DFT results

Compound & Space group & System & Method & Remark & Result & lab value \\
\hline
MgAuZn4 & F-43m & - & r2SCAN & - & unscreened plasma energy of free electrons 5.76 eV; lowest plasmon 12.29 eV; plasmonic quality −ε1/ε2 at 633 nm 0.37; sunlight absorbed by an opaque piece 31 %; daylight through a 10 nm film 9 %; mean interband ε2 from 800 to 2500 nm 33 & - \\
PdCuTe4 & P2/m & - & SevenNet-0 (machine-learned potential) & - & volume 25 Å³/atom & - \\
lanthanum cobalt tin oxide (La2CoSnO6) & No. 14 & - & r2SCAN+U & - & sizes of spin moments (with spin-orbit coupling, Co) 2.62 μB & - \\
yttrium platinum arsenide (YPtAs) & No. 194 & - & r2SCAN & - & rms displacement along one axis at 298 K (Y) 0.088 Å; rms displacement along one axis at 298 K (Pt) 0.092 Å; rms displacement along one axis at 298 K (As) 0.082 Å & - \\
alpha-O4SnW & - & - & r2SCAN with spin–orbit coupling & The undoped crystal's own electrons and holes change the coefficient by 10 μV/K or more up to 10¹⁸ per cm³ at 900 K, and the second set's often at heavier doping and lower temperature too. Those values hang on the gap, and on giving electrons and holes the same relaxation time. r2SCAN usually makes a gap too narrow. HSE06 gives these bands a gap of 2.05 eV & undoped conductivity over relaxation time (a, 900 K) 0.0033 ×10¹⁸ per Ω m s; undoped conductivity over relaxation time (b, 900 K) 0.00045 ×10¹⁸ per Ω m s; undoped conductivity over relaxation time (c, 900 K) 0.0017 ×10¹⁸ per Ω m s & - \\
TaRhAl2 intermetallic & No. 123 & - & r2SCAN & - & mean Bader basin volume (Ta) 20.2 Å³; mean Bader basin volume (Rh) 22.9 Å³; mean Bader basin volume (Al) 8.1 Å³ & - \\
Bi4PdO7 & C2/m & - & HSE06 & - & computed band gap 1.4 eV & - \\
AlGeHf2Si & No. 44 & - & PET-OMat-S (machine-learned potential) & - & lowest optical phonon at the zone centre (negative if imaginary) 69.12 cm⁻¹ & - \\
tetragonal manganese aluminum (001) grown on cubic calcium sulfide (100), coincidence cell 2 & - & - & r2SCAN+rVV10 & this method failed a lab check: work of separation & work of separation 0.763 J/m² & - \\
LaMnFeSn2 & I-4m2 & - & HSE03 & not the ground state & volume 24 Å³/atom & - \\
non-crystalline Ti0.42Te0.58O2 & - & - & r2SCAN+rVV10 & a learned potential made the glass & density 4.902 g/cm³; Young's modulus 60.526 GPa; mean coordination of the cations 4.530; mean bond length 1.941 Å; formation energy -2.014 eV/atom & - \\
monoclinic hafnium trisulfide (001)/rock-salt lithium fluoride (100) heterojunction & - & - & r2SCAN+rVV10 with HSE06 band edges & - & valence offset (film less substrate) 2.80 eV; conduction offset (film less substrate) -7.11 eV & - \\
sodium uranium oxide (NaUO3) & No. 62 & point defect Cl(O) (4-fold site), 1 in 24 & MACE-MPA-0 (machine-learned potential) & - & substitution energy 3.1 eV & - \\
lanthanum iron copper silicide (La3Fe2Cu2Si4) & No. 71 & - & r2SCAN & - & largest spin moment within a sphere 2.55 μB & - \\
Im-3m Mo(110) on I-42d AgAlTe2(101), fit 2 & - & - & r2SCAN+rVV10 & - & shortest distance across 2.59 Å; interface dipole -0.272 eV & - \\
ZrTi6Sn4 & R-3m & - & r2SCAN & - & nearest neighbours (Ti–Ti) 2.79 Å; nearest neighbours (Ti–Sn) 2.85 Å; nearest neighbours (Zr–Sn) 2.85 Å & - \\
zirconium nickel antimonide (ZrNi2Sb) & No. 194 & - & HSE06 & - & formation energy -0.7 eV/atom & - \\
Pt3Zn4 intermetallic & No. 166 & - & r2SCAN & - & states at Fermi level with spin-orbit coupling 0.34 per eV per atom; cohesive energy with spin-orbit coupling 3.54 eV/atom & - \\
hafnium molybdenum titanium silicide (HfMoTi2Si4) & No. 6 & - & PBEsol & - & lowest optical phonon at the zone centre (negative if imaginary) 135.3 cm⁻¹ & - \\
barium cadmium lead phosphide (BaCdPbP2) & No. 166 & - & r2SCAN & - & energy above competing phases 4 meV/atom & - \\
rhombohedral bismuth(0001) on a tetragonal thallium monoselenide (100) substrate & - & - & r2SCAN+rVV10 with HSE06 band edges & this method failed a lab check: a barrier's change between two metals on one substrate & electron barrier -0.01 eV; hole barrier 0.53 eV & - \\
sodium yttrium bismuth selenide (Na3YBi2Se6) & No. 12 & - & r2SCAN+rVV10 & - & formation energy -1.2 eV/atom & - \\
calcium nickel oxide (Ca4NiO6) & No. 167 & - & r2SCAN+U & - & electron Frohlich coupling 3.33; electron polaron binding 204 meV; hole Frohlich coupling 5.12; hole polaron binding 320 meV; mean longitudinal polar phonon 58 meV & - \\
Cu2GeSe4Sr & No. 40 & point defect La(Sr), in the growth that favours it most & r2SCAN with HSE06 band edges & - & formation energy with Fermi level in mid gap 0.69 eV & - \\
Sc2Mg intermetallic & No. 164 & - & r2SCAN & - & reflectance (450 nm) 59 %; reflectance (550 nm) 53 %; reflectance (633 nm) 54 %; reflectance (650 nm) 55 % & - \\
double perovskite NiO6Sr2W & No. 87 & - & r2SCAN+U and HSE06 & - & static dielectric constant 19 & Sr(Ni0.5W0.5)O3 (alloy, I4/m): static permittivity 18.3 (ceramic, at 8.4 GHz) \\
hexagonal dihafnium sulfide (0001) on a monoclinic niobium pentoxide (100) substrate & - & - & r2SCAN+rVV10 with HSE06 band edges & this method failed a lab check: a barrier's change between two metals on one substrate & electron barrier 0.70 eV; hole barrier 3.41 eV & - \\
cubic ScPd3(100) grown on monoclinic Co2Al9(001) & - & - & r2SCAN+rVV10 & - & work of separation 5.12 J/m²; shortest distance across 2.49 Å; contact potential 0.620 eV & - \\
bcc tantalum(110) grown on perovskite lanthanum rhodate (100), coincidence cell 2 & - & - & r2SCAN+rVV10 & - & shortest distance across 2.03 Å; interface dipole 0.477 eV & - \\
PS3Sn & No. 148 & 2D sheet, 3 layers & LDA & - & computed band gap 1.5 eV & - \\
La3AcRu intermetallic & No. 12 & - & r2SCAN & - & field gradient Vzz (Ac) 17.6 ×10²¹ V/m²; field gradient's asymmetry (Ac) 0.55; field gradient Vzz (Ru) -20.4 ×10²¹ V/m²; field gradient's asymmetry (Ru) 0.24; quadrupole coupling size (Ru) 227 MHz; highest NQR line (Ru) 67.4 MHz & - \\
C10H16MgO14 & No. 10 & - & HSE06 & - & computed band gap 4.0 eV & - \\